Computed values

ErNiSi2 in Cmcm by r²SCAN => volume of the unit cell 252.2 Å³, number of formula units Z 4
AsBa<sub>2</sub>Pt<sub>6</sub>Si in R-3m by r²SCAN => volume of the unit cell (hexagonal axes) 638.3 Å³, number of formula units Z 3
Li2GeSiS4 in Fmm2 by GGA-PBEsol => volume of the unit cell (32 atoms) 628.8 Å³
MoO<sub>4</sub>Sn in I4<sub>1</sub>/a by r²SCAN => volume of the unit cell 340.8 Å³, number of formula units Z 4